Computed values

| compound | space group | theory | shear modulus [GPa] | Young's modulus [GPa] | Poisson ratio | density [g/cm³] | hydrostatic bulk modulus [GPa] | universal anisotropy index |
|---|---|---|---|---|---|---|---|---|
| LaSi₅ | C2/m | r2SCAN | 35.9 | 89.9 | 0.25 | 3.69 | 54.8 | 1.8 |
| Ir₃La₂Sn | R-3m | r2SCAN | 40.0 | 110 | 0.38 | 13.2 | 146 | 2.7 |